Calculations on Zn3WN4 (I-42m) with r2SCAN meta-GGA (remark: signs depend on the cell's orientation) yield a d14 of -3.5 pC/N and a d36 of -4.2 pC/N.

Calculations on Mg on Na's site in Na2CuH3 (Cmce) (site 8f at 0 0.15 0.57, in equilibrium with the phases into which the crystal would decompose) with r2SCAN with HSE06 band edges yield a formation energy at the VBM for charge state +1 of -0.95 eV.

With r2SCAN meta-GGA, we obtain for beta-Be(OH)2 a k²_max (thickness-shear mode) of 8.1 %, a max. e31,f (clamped film) of 0.46 C/m2 and a largest piezoelectric energy harvesting (PEH) figure of merit of 4.8 GPa.

With r2SCAN+rVV10, we obtain for NaDyO2 (Fd-3m) (remark: 4f moments left out) a total magnetic moment per atom of 0.00 μB per atom.

Calculations on Y2Ni4GeSb3 (P-4m2) with r2SCAN meta-GGA yield an yttrium electric field gradient (V_zz) of 1.09 ×10²¹ V/m², a η of the EFG at Y of 0.61, a germanium electric field gradient (V_zz) of -9.32 ×10²¹ V/m², a η of the EFG at Ge of 0.00, a size of the Ge NMR quadrupolar coupling C_Q of 44.2 MHz and a highest-frequency Ge NQR line of 7.36 MHz.

With r2SCAN meta-GGA, we obtain for Pd2Tl (Pnma) an electronic density of states N(E_F) with SO coupling of 0.43 per eV per atom.

Calculations on Gd3TaO7 (P-1) with r2SCAN meta-GGA yield a mean atomic volume of 13.8 Å^3/atom.

Calculations on Ni2In (Fd-3m) with HISS yield a DOS within ~0.2 eV of E_F of 0.611 states/eV per atom.

Calculations on BaMg (Imma) with r2SCAN meta-GGA yield an average Bader volume per Ba atom of 37.8 Å³ and an average Bader volume per Mg atom of 44.3 Å³.

Calculations on Sr-åkermanite (Sr2MgSi2O7) (P-421m) (at 600 K) with r2SCAN meta-GGA yield a frequency at which the normalised accumulated lattice thermal conductivity reaches 50% of 58 1/cm and a frequency at which the normalised accumulated lattice thermal conductivity reaches 90% of 490 1/cm.

Calculations on KLaBaF6 (P-6) (keeping the KLaPbF6 lattice) with r2SCAN meta-GGA (remark: without LO-TO splitting) yield an ω_max(Γ) of 416 1/cm.

With r2SCAN+rVV10, we obtain for Pd3As2S8 (P-3m1) a mean atomic volume of 23.6 Å^3/atom.

With r2SCAN+rVV10, we obtain for amorphous 83.2HfO2·11.6ZrO2·5.3Lu2O3 (remark: a learned potential made the glass; this method failed its lab check; its conductivities tend to be low) a κ_AF at 600 K of 0.998 W/m-K.

With HSE06 hybrid DFT, we obtain for Lu2SbBi (R-3m) a lowest Γ-point phonon frequency excluding acoustic modes (imaginary reported as negative) of 81.68 1/cm.

Calculations on ZnAl2Se2S2 (C2) with HSE06 hybrid DFT yield a calculated bandgap energy of 3.50 eV.

Calculations on a neutral Nb interstitial in LaNbSi3 (P63/mmc) (30-atom cell, from the pure elements) with HSE06 hybrid DFT (remark: doubtful: it includes the strain energy of another functional's geometry) yield an E_form of 4.11 eV.

With vdW-DF2, we obtain for CrAs3Se6S2 (C2/m) a total magnetic moment per atom of 0.14 μB per atom.

With DFT (PBEsol), we obtain for CaLiAs (I4/mmm) a DOS within ~0.2 eV of E_F of 0.192 states/eV per atom.

Calculations on Li8ZrW6N12 (P-31m) (temperature: 300) with r2SCAN meta-GGA yield a fractional four-phonon contribution to the inverse lifetime of heat-carrying phonons at 300 K from Boltzmann transport theory at the r2SCAN level of 5.2 % and a phonon mean free path at 50% cumulative lattice thermal conductivity at 300 K (BTE, r2SCAN) of 74.9 nm.

Calculations on Ba2RhPtSn4 (Amm2) with r2SCAN meta-GGA yield a rhodium electric field gradient (V_zz) of -3.18 ×10²¹ V/m².

Calculations on Ca2AgAu4Sb3 (P-4m2) with PET-MAD-S 1.6 (machine-learned potential) yield an elastic modulus C44 of 9.19 GPa, a Poisson's ratio ν_H in the Hill approximation of 0.403, a speed of sound (longitudinal, polycrystalline) of 3.063 km s⁻¹, a v_t (polycrystal) of 1.237 km s⁻¹ and a θ_D from elastic constants of 145.0 K.

With r2SCAN meta-GGA, we obtain for Ba6HfO8 (Fm-3m) an E_f of -3.00 eV per atom.

Calculations on CsTiS2 (R3m) with HSE06 hybrid DFT yield an E_f of -1.48 eV per atom.

Calculations on the (001) Sn3TeSe3 surface (P21/m) (11.6 Å thick film) with DFT-LDA yield a surface energy per unit area of 0.28 J m-2.

Calculations on amorphous 62.1SiO2·13K2O·24.9MgO with r2SCAN with HSE06's shift (remark: a learned potential made the glass) yield a calculated Tauc optical gap of 5.718 eV and a real part of the refractive index at 633 nm of 1.511.

With r2SCAN meta-GGA, we obtain for ilmenite-type LiAsO3 a shear modulus G of 53.3 GPa, a modulus of elasticity in tension of 137 GPa, a Poisson's ratio σ of 0.28, a density of 4.54 g cm⁻³, a bulk modulus under hydrostatic loading of 88.5 GPa and an A_U of 5.8. In the lab, LiAsO3 (C2/c) shows a density of 3.66 g/cm³ (single crystal, pycnometry).

With r2SCAN+rVV10, we obtain for Bi3SeCl7 (P3m1) an E above hull of 40 meV per atom, a cohesive energy of 2.85 eV per atom, a density of 4.69 g cm⁻³ and a formation energy with SOC of -0.973 eV per atom.

With r2SCAN meta-GGA, we obtain for hcp In (P63/mmc) a density of 7.21 g cm⁻³. When In (face-centred tetragonal, I4/mmm) is measured, the density is 7.3 g/cm³ (293 K).

Calculations on Sc3InS6 (R3) with r2SCAN meta-GGA yield a frequency of the highest polar LO mode of 392 1/cm.

Calculations on LiAlTe2 (I-42d) with HSE06+D3 yield a calculated E_g (direct) of 2.94 eV, a calculated band gap including spin-orbit coupling of 2.69 eV, a density of 4.29 g cm⁻³ and a ΔE vs. competing phases of -49 meV per atom.

Calculations on Sc2CoGaC (P4/mmm) with r2SCAN meta-GGA yield a logarithmic volume derivative of the magnetic moment of 1.27 and a bulk modulus under hydrostatic loading of 119 GPa.

With mBJ, we obtain for In4SiO8 (C2/m) (keeping the Y4SiO8 lattice) an electron effective mass of 0.34 m_e.